Calculated properties

With r2SCAN, we obtain for Sr2NiZn4Ga3 (space group P-4m2) an interband ε2 (3 eV) of 9.8 and an interband ε2 (5 eV) of 6.4.
With r2SCAN, we obtain for the manganese gallium chromium sulfide MnGaCr₄S₈ (space group #216) a unscreened plasma energy of free electrons of 2.15 eV, a lowest plasmon of 20.49 eV, a sunlight absorbed by an opaque piece of 73 %, a daylight through a 10 nm film of 58 % and a mean interband ε2 from 800 to 2500 nm of 2.0.
With r2SCAN, we obtain for SrAgAu₂Ga intermetallic (space group #119) a states at the Fermi level of 0.32 per eV per atom.
With r2SCAN, we obtain for Y2NbIr4Ga3 (space group P-4m2) a states at the Fermi level of 0.62 per eV per atom.
Calculations on a Ga₃Hf/a-HfSiO₄ stack with r2SCAN (remark: a learned potential made the glass; this method failed a lab check: effective work function on HfO₂) yield an effective work function of 4.130 eV.
With r2SCAN with HSE06 band edges, we obtain for a Sb-for-Sn substitution in inverse spinel SnZn₂O₄ (space group #74) a transition level above valence band (+1/0) of 2.79 eV and a transition level below conduction band (+1/0) of 0.03 eV.
Calculations on MnRb₂GeTe₄ (space group #121) with r2SCAN+rVV10 yield an energy above hull of 0.0 meV/atom, a cohesive energy of 3.14 eV/atom, a density of 4.92 g/cm³ and a formation energy with spin-orbit coupling of -0.735 eV/atom.
Calculations on EuAgTeF (space group P4/nmm) with SevenNet-l3i5 (machine-learned potential) yield a bulk modulus of 44 GPa.
With r2SCAN on a learned potential's paths, we obtain for Mg migration by the interstitial mechanism in Mg3Al2 (space group P4132) (path: the easiest) a migration barrier of 0.07 eV.
With HSE06, we obtain for the silver manganese selenide AgMnSe₂ (space group #164) a calculated band gap of 0.0 eV.
With HSE06, we obtain for ordered ZnSe₀.₁₂₅Te₀.₈₇₅ (space group #25) (+3.6% shear deformation between [100] and [001]) a calculated band gap of 1.9 eV.
With r2SCAN, we obtain for the (213) surface of Cu2CdO4 (space group I41/a) (remark: may be polar) a surface energy of 1.5 J/m2.